Simulation summary

Q: What does HSE06 hybrid DFT give for Ba₄As₂S (Fd3̄m)?
A: The calculated least direct gap is 1.50 eV and the calculated band gap with spin-orbit coupling is 1.47 eV.

Q: What does r²SCAN+rVV10 give for PbTlI₂Br (Cmcm)?
A: The calculated least direct gap is 2.66 eV and the calculated band gap with spin-orbit coupling is 1.78 eV.

Task: estimate the HSE06 hybrid DFT result for NaEuCr2O8 (I-4m2).
Answer: calculated least direct gap 3.17 eV

Task: estimate the HSE06 hybrid DFT result for Fr₃Sb₂Cl₉ (P3̄m1).
Answer: calculated least direct gap 3.05 eV, calculated band gap with spin-orbit coupling 2.67 eV and calculated least direct gap with spin-orbit coupling 2.84 eV

Task: estimate the HSE06 hybrid DFT result for ThCsTe₂Br (P2₁/m).
Answer: calculated least direct gap 2.38 eV, calculated band gap with spin-orbit coupling 2.08 eV and calculated least direct gap with spin-orbit coupling 2.10 eV

Task: estimate the HSE06 hybrid DFT result for ordered Mg₀.₅Cd₀.₅Te (P3m1).
Answer: calculated least direct gap 2.22 eV, calculated band gap with spin-orbit coupling 1.93 eV and calculated least direct gap with spin-orbit coupling 1.93 eV

Q: What does r²SCAN+U give for LuTiO3 (Pnma)?
A: The calculated least direct gap is 1.36 eV.

Q: What does HSE06 hybrid DFT give for AcNbO4 (I41/a)?
A: The calculated least direct gap is 6.06 eV.